Simulation summary

With r2SCAN+rVV10, we obtain for Sr₃Al₂O₆ (R3̄, no. 148) an average volume per atom of 15.2 Å^3/atom.
Calculations on n-type conduction in SrSnOTe (Pnma, no. 62) with r2SCAN+SOC yield a Seebeck coefficient at 600 K and a carrier concentration of 1e+18 cm⁻³ of -663 μV K⁻¹, a Seebeck coefficient at 600 K and a carrier concentration of 1e+19 cm⁻³ of -465 μV K⁻¹, a Seebeck coefficient at 600 K and a carrier concentration of 1e+20 cm⁻³ of -272 μV K⁻¹ and a Seebeck coefficient at 600 K and a carrier concentration of 1e+21 cm⁻³ of -111 μV K⁻¹.
With r2SCAN with HSE06 band edges, we obtain for Ga_Al in GaAl₇O₁₂ (R3̄, no. 148) (Wyckoff site 18f, x = 0.0, y = 0.5, z = 0.15, optimal growth conditions for forming this defect) (remark: further charges may be stable) a formation energy at the VBM for charge state 0 of 0.22 eV.
Calculations on Ca₃Ce₂ZrN₆ (C2/m, no. 12) (300 K) with r2SCAN meta-GGA yield a lattice thermal conductivity along the a axis of 7.0 W/m-K, a lattice thermal conductivity κ_l in the b direction of 6.4 W/m-K and a lattice part of the thermal conductivity along c of 5.5 W/m-K.
Calculations on C₂H₉N₄O₄P (Cc, no. 9) with r2SCAN+rVV10 yield a hydrostatic pressure coefficient of the energy gap of -63.0 meV/GPa, a computed hydrostatic deformation potential of the gap (dE_g/dlnV) of 1.05 eV, a computed logarithmic volume derivative of the minimum direct bandgap of 0.75 eV and a B of 16.7 GPa.
Calculations on CdI2-type SiS₂ with HSE06 hybrid DFT yield a computed band gap of 2.18 eV.
With r2SCAN+rVV10, we obtain for Ti₃B₄(001) on WC(101̄1), fit 3 a work of separation of 4.01 J/m2, a shortest nearest-neighbor distance across the interface of 2.21 angstrom and a contact potential difference Φ(Ti₃B₄) − Φ(WC) of -0.256 eV.
Calculations on V₁₂WSi₃ (Pmmm, no. 47) with r2SCAN meta-GGA yield an interband part of Im ε(ω) at a photon energy of 3 eV of 20 and an interband part of Im ε(ω) at a photon energy of 5 eV of 10.
Calculations on BaMg₂LaCo (P4/mmm, no. 123) with SevenNet-l3i5 (machine-learned potential) yield a lowest zone-center optical phonon frequency (negative if imaginary) of -52.04 cm^-1.
With r2SCAN with HSE06 band edges, we obtain for Sᵢ in spinel ZnIn₂S₄ (growth conditions most conducive to defect formation) (remark: further charges may be stable) a formation energy with the Fermi level at midgap of 1.90 eV.
With r2SCAN+rVV10, we obtain for NaTlCa₂Cl₆ (R3, no. 146) a splitting of the top two valence bands of 0.75 eV.
With HSE06 hybrid DFT, we obtain for Va_Bi in alpha-Bi₂O₃ (crystallographic site 4e, x/a = 0.02, y/b = 0.18, z/c = 0.36) a (3+/2+) defect level above the top of the valence band of 0.12 eV and a (3+/2+) defect level below the bottom of the conduction band of 3.25 eV.
With r2SCAN meta-GGA, we obtain for LaCoRhSi2 (I-4m2) a d ln μ/d ln V of the magnetic moment μ of 2.44 and a B of 117 GPa.
With r2SCAN+rVV10 shifted to the HSE06 gap, we obtain for Tl₂Pb₂Se₃ (C2/m, no. 12) a n_∞ of 3.71, a high-frequency dielectric constant of 13.8, a RI at 589 nm of 5.07, an optical birefringence (λ → ∞) of 0.272, a birefringence Δn at 589 nm of 0.761 and a direct absorption onset at α = 1 μm⁻¹ of 1.41 eV.
Calculations on Cr2NiRh (Pmmn) with r2SCAN meta-GGA yield a V_zz at the Cr nucleus of -1.15 ×10²¹ V/m², a Cr quadrupolar asymmetry parameter η_Q of 0.38, a Cr quadrupolar coupling magnitude of 4.18 MHz, a highest Cr NQR frequency of 2.14 MHz, a V_zz at the Ni nucleus of 1.65 ×10²¹ V/m² and a Ni quadrupolar asymmetry parameter η_Q of 0.65.
With r2SCAN meta-GGA, we obtain for PtHg₄ (Im3̄m, no. 229) a real permittivity ε′ at 633 nm of -10 and an ε″(633 nm) of 25.